r²SCAN+U gives triclinic MnCs₃O₃ (space group P1̄) an isochoric heat capacity (50 K) of 68.6 J/(mol K), an isochoric heat capacity (100 K) of 106.4 J/(mol K), an isochoric heat capacity (200 K) of 140.7 J/(mol K), an isochoric heat capacity (298 K) of 155.4 J/(mol K), an isochoric heat capacity (600 K) of 168.7 J/(mol K) and an isochoric heat capacity (1000 K) of 172.2 J/(mol K). DFT (r2SCAN) predicts that orthorhombic InAuCu₃ (space group Imma) has an energy above hull of 74 meV/atom, a cohesive energy of 3.54 eV/atom, a states at Fermi level of 0.26 per eV per atom, an unenhanced Sommerfeld coefficient of 3.05 mJ/(mol K²), a density of 11.39 g/cm³ and a formation energy with spin-orbit coupling of -0.047 eV/atom. DFT (r2SCAN) predicts that cubic CuEu (space group Pm3̄m) has an energy above hull of 77 meV/atom, a cohesive energy of 3.08 eV/atom, a states at Fermi level of 1.03 per eV per atom, an unenhanced Sommerfeld coefficient of 4.84 mJ/(mol K²) and a density of 7.64 g/cm³. PET-OMAD-S (machine-learned potential) predicts that cubic Hf₄GeC₃ (space group Pm3̄m) has a mean linear thermal expansion coefficient at 300 K of 4.257 10⁻⁶/K, a mean Grüneisen parameter at 300 K of 1.179, a heat capacity at constant pressure at 300 K of 169.20 J/(mol K) and an entropy at 298.15 K of 213.44 J/(mol K).